First-principles data

Formula  Symmetry  Functional  Unit cell volume (16 atoms) [Å³]
Zn2SSe  Cmc21, no. 36  Stillinger-Weber (force field)  342.7